Computed values

At the r2SCAN+U level, trigonal LaCr(PO4)2 (P-3, #147) shows a DOS effective mass md* of the conduction band of 13 m0, an effective DOS Nc (T = 300 K) of 1.1e+21 cm⁻³, an E(next same-spin CB) − E(lowest CB) of 0.00 eV, an energy distance to the bottom of the conduction band of opposite spin of 0.31 eV, an effective mass of a hole (m*h) of 4.6 m0 and a valence band DOS mass of 6.3 m0.
At the r2SCAN meta-GGA level, tetragonal ordered Sr0.75Ca0.25F2 (I4/mmm, #139) shows a DOS effective mass md* of the conduction band of 0.55 m0, an effective DOS Nc (T = 300 K) of 1e+19 cm⁻³, a CB1–CB2 separation of 1.06 eV, an effective mass of a hole (m*h) of 3.4 m0, a valence band DOS mass of 7.9 m0 and a valence band effective density of states Nv at room temperature of 5.6e+20 cm⁻³.
According to r2SCAN+rVV10, Ba2SrSnSe4 (P2/m) has a DOS effective mass md* of the conduction band of 0.86 m0, an effective DOS Nc (T = 300 K) of 2e+19 cm⁻³, a CB1–CB2 separation of 0.04 eV, an effective mass of a hole (m*h) of 0.83 m0, a valence band DOS mass of 1.4 m0 and a valence band effective density of states Nv at room temperature of 4.4e+19 cm⁻³.
At the r2SCAN+U level, monoclinic Sr2UZrO6 (P21/c, #14) shows a DOS effective mass md* of the conduction band of 2.3 m0, an effective DOS Nc (T = 300 K) of 8.9e+19 cm⁻³, an E(next same-spin CB) − E(lowest CB) of 0.09 eV, an effective mass of a hole (m*h) of 17 m0, a valence band DOS mass of 9.6 m0 and a valence band effective density of states Nv at room temperature of 7.5e+20 cm⁻³.
At the r2SCAN meta-GGA level, orthorhombic ordered Ba0.5Sr1.5Ge (Pmc21, #26) shows a DOS effective mass md* of the conduction band of 0.27 m0, an effective DOS Nc (T = 300 K) of 3.4e+18 cm⁻³, a CB1–CB2 separation of 0.56 eV, an effective mass of a hole (m*h) of 0.34 m0, a valence band DOS mass of 0.62 m0 and a valence band effective density of states Nv at room temperature of 1.2e+19 cm⁻³.
At the r2SCAN+rVV10 level, Cs2LiInSb2 (Ibam) shows a DOS effective mass md* of the conduction band of 0.62 m0, an effective DOS Nc (T = 300 K) of 1.2e+19 cm⁻³, a CB1–CB2 separation of 0.68 eV, an effective mass of a hole (m*h) of 0.62 m0, a valence band DOS mass of 0.75 m0 and a valence band effective density of states Nv at room temperature of 1.6e+19 cm⁻³.
At the r2SCAN meta-GGA level, rhombohedral Co2Sn3S3 (R-3, #148) shows a DOS effective mass md* of the conduction band of 7.5 m0, an effective DOS Nc (T = 300 K) of 5.2e+20 cm⁻³, a CB1–CB2 separation of 0.00 eV, an effective mass of a hole (m*h) of 0.30 m0, a valence band DOS mass of 0.27 m0 and a valence band effective density of states Nv at room temperature of 3.6e+18 cm⁻³.
At the r2SCAN+U level, rhombohedral SrMn(SeO4)2 (R-3, #148) shows a DOS effective mass md* of the conduction band of 0.31 m0, an effective DOS Nc (T = 300 K) of 4.3e+18 cm⁻³, an E(next same-spin CB) − E(lowest CB) of 1.40 eV, an energy distance to the bottom of the conduction band of opposite spin of 0.23 eV, an effective mass of a hole (m*h) of 6.5 m0 and a valence band DOS mass of 7.4 m0.
At the r2SCAN+rVV10 level, monoclinic OsC4O4Cl2 (C2/c, #15) shows a DOS effective mass md* of the conduction band of 3.5 m0, an effective DOS Nc (T = 300 K) of 1.7e+20 cm⁻³, a CB1–CB2 separation of 0.00 eV, an effective mass of a hole (m*h) of 19 m0, a valence band DOS mass of 22 m0 and a valence band effective density of states Nv at room temperature of 2.6e+21 cm⁻³.
At the r2SCAN meta-GGA level, monoclinic Rb3NaIrO4 (C2/c, #15) shows a DOS effective mass md* of the conduction band of 14 m0, an effective DOS Nc (T = 300 K) of 1.2e+21 cm⁻³, an E(next same-spin CB) − E(lowest CB) of 0.00 eV, a valence band DOS mass of 20 m0, a valence band effective density of states Nv at room temperature of 2.3e+21 cm⁻³ and a splitting between the top valence band and the next same-spin band of 0.45 eV.
At the r2SCAN+rVV10 level, monoclinic FrKSe5 (Cm, #8) shows a DOS effective mass md* of the conduction band of 0.83 m0, an effective DOS Nc (T = 300 K) of 1.9e+19 cm⁻³, a CB1–CB2 separation of 0.88 eV, an effective mass of a hole (m*h) of 1.4 m0, a valence band DOS mass of 2.0 m0 and a valence band effective density of states Nv at room temperature of 7.3e+19 cm⁻³.
According to r2SCAN meta-GGA, Pb5Zr3Ti2O15 (Cmm2) has a DOS effective mass md* of the conduction band of 2.0 m0, an effective DOS Nc (T = 300 K) of 7.3e+19 cm⁻³, a CB1–CB2 separation of 0.21 eV, an effective mass of a hole (m*h) of 0.62 m0, a valence band DOS mass of 1.1 m0 and a valence band effective density of states Nv at room temperature of 2.8e+19 cm⁻³.
At the r2SCAN meta-GGA level, orthorhombic Li2CuInF8 (Cmmm, #65) shows a DOS effective mass md* of the conduction band of 27 m0, an effective DOS Nc (T = 300 K) of 3.6e+21 cm⁻³, an E(next same-spin CB) − E(lowest CB) of 0.51 eV, an effective mass of a hole (m*h) of 10 m0, a valence band DOS mass of 17 m0 and a valence band effective density of states Nv at room temperature of 1.7e+21 cm⁻³.
According to r2SCAN meta-GGA, cubic Sr2NF (Fd-3m, #227) has a DOS effective mass md* of the conduction band of 0.41 m0, an effective DOS Nc (T = 300 K) of 6.5e+18 cm⁻³, a CB1–CB2 separation of 0.44 eV, an effective mass of a hole (m*h) of 12 m0, a valence band DOS mass of 21 m0 and a valence band effective density of states Nv at room temperature of 2.4e+21 cm⁻³.
According to r2SCAN+rVV10, trigonal RbAu3Se2 (P-3m1, #164) has a DOS effective mass md* of the conduction band of 0.57 m0, an effective DOS Nc (T = 300 K) of 1.1e+19 cm⁻³, a CB1–CB2 separation of 1.08 eV, an effective mass of a hole (m*h) of 0.48 m0, a valence band DOS mass of 0.93 m0 and a valence band effective density of states Nv at room temperature of 2.2e+19 cm⁻³.
At the r2SCAN meta-GGA level, Ba4Ta2O9 (P63/m) shows a DOS effective mass md* of the conduction band of 2.4 m0, an effective DOS Nc (T = 300 K) of 9.1e+19 cm⁻³, a CB1–CB2 separation of 0.08 eV, an effective mass of a hole (m*h) of 6.5 m0, a valence band DOS mass of 13 m0 and a valence band effective density of states Nv at room temperature of 1.2e+21 cm⁻³.